Sb2(AsO4)(PO4) [P2_1/m, No. 11]
functional: r2SCAN
volume: 14.6 Å³/atom

niobium oxynitride [Pca2_1, No. 29]
functional: r2SCAN
energy of formation: -1.95 eV/atom

Li4EuYbO4 [P-3m1]
functional: r2SCAN
volume: 11.0 Å³/atom

TlCd4AsSe4 [Imm2, No. 44]
functional: HSE06
theoretical least direct gap: 0.79 eV